Calculated properties

Calculations on AlPO₄ (ATO, 312 K, 3.5 bar) with PBE-D3(BJ) yield an energy above the quartz form of 8.06 kJ/mol per T. Calculations on LAU-type SiO2 at 393 K and 4 bar with PBE-D3(BJ) yield an energy above the quartz form of 11.5 kJ/mol per T.